Simulation summary

Compound & Symmetry & Theory & Result \\
\hline
Y4Ga2SnGe3 & Cm & MACE-MPA-0 (machine-learned potential) & unit-cell volume 459.3 Å³; number of formula units Z 2; volume per atom 22.96 Å³ \\
magnesium chlorite (Mg(ClO2)2) & Ccce & r²SCAN+rVV10 & unit-cell volume 351.4 Å³; number of atoms in the cell 28; volume per atom 12.55 Å³ \\
Hf2N2Te & I4/mmm & PBEsol & unit-cell volume (10 atoms) 166.6 Å³ \\
Ag4TeS5 & P1 & r²SCAN+rVV10 & unit-cell volume 213.1 Å³; number of atoms in the cell 10; volume per atom 21.31 Å³ \\
BaLaPd2As2 & P-3m1 & PET-OMat-S (machine-learned potential) & unit-cell volume (6 atoms) 148.7 Å³ \\
Cs4TeSe & P4/mmm & PET-OMAD-S (machine-learned potential) & unit-cell volume 309.7 Å³; number of formula units Z 1 \\
W & Fm-3m & AM05 & unit-cell volume 63.66 Å³; number of atoms in the cell 4 \\
NbZrW2C4 & P2/m & r²SCAN+SOC & unit-cell volume (8 atoms) 88.96 Å³; volume per atom 11.12 Å³ \\
Th5Sn3 & P63/mcm & r²SCAN+rVV10 & unit-cell volume (Z = 2) 494.1 Å³ \\
cadmium titanium oxide (CdTiO3) & I4/mcm & vdW-DF-C09 & unit-cell volume 219.7 Å³; number of atoms in the cell 20 \\
ZrTaSiGe & Pmm2 & PBEsol & unit-cell volume 135.6 Å³; number of atoms in the cell 8; volume per atom 16.95 Å³ \\
Pt2Cu5Ag & I4/mmm & r²SCAN+D3(BJ)-ATM+SOC & unit-cell volume 209.5 Å³; number of formula units Z 2 \\
antimony (Sb) & Im-3m & PBE+D3(BJ) & unit-cell volume (2 atoms) 51.45 Å³; volume per atom 25.73 Å³ \\
Ta3Nb2VSi2 & C2 & PBE & unit-cell volume 530.2 Å³; number of formula units Z 4; volume per atom 16.57 Å³ \\
Ag2B2Te2SSe & C2 & PET-OMat-S (machine-learned potential) & unit-cell volume 335.8 Å³; number of atoms in the cell 16 \\
CsCl-type YZn & - & RPBE & unit-cell volume (Z = 1) 47.52 Å³ \\